First-principles data

[DFT-r2SCAN] RbNaAsH (space group P3m1): cell volume V (4 atoms) = 106.4 Å³, volume per atom = 26.60 Å³
[DFT-PBEsol] Cd4Te2SSe (space group Cm): unit-cell volume (16 atoms) = 482.7 Å³
[DFT-HSE06] AgAu3In (space group C2/c): unit-cell volume = 365.6 Å³, number of atoms in the cell = 20
[DFT-r2SCAN] TlAg2Ga3Al4Se12 (space group P2_1): cell volume = 1148 Å³, number of formula units Z = 2
[rev-vdW-DF2] Ge2As2Te5 (space group P-3m1): unit cell volume = 248.6 Å³, number of formula units Z = 1
[MACE-MPA-0 (machine-learned potential)] TiNbRu2 (space group P4/mmm): unit-cell volume (Z = 1) = 61.19 Å³
[DFT-r2SCAN] low cristobalite (SiO2): unit cell volume (Z = 4) = 171.8 Å³
[DFT-PBE] HfZr2Se6 (space group P-3m1): volume of the unit cell (Z = 1) = 214.1 Å³
[DFT-r2SCAN] CaGdCrO4 (space group Aem2): volume of the conventional unit cell = 339.9 Å³, number of atoms in the cell = 28
[PET-MAD-S 1.6 (machine-learned potential)] Hf4TiN5 (space group I4/mmm): unit cell volume = 225.9 Å³, number of formula units Z = 2
[DFT-r2SCAN] TlSr2RuO6 (space group C2/m): unit cell volume (20 atoms) = 272.8 Å³
[DFT-PBE] InPO3 (space group R32): cell volume V (hexagonal axes) = 370.1 Å³, number of atoms in the cell = 30
[DFT-r2SCAN] Mg12RhIn3 (space group P4/mmm): conventional cell volume (16 atoms) = 335.0 Å³
[DFT-r2SCAN] BiIrSe (space group P213): unit-cell volume (Z = 4) = 255.5 Å³
[WC] Sr2Ag2AsPO8 (space group Amm2): volume of the conventional unit cell (Z = 2) = 403.4 Å³
[DFT-r2SCAN] Yb2MgOsO6 (space group R-3): cell volume (hexagonal axes) = 348.6 Å³, number of atoms in the cell = 30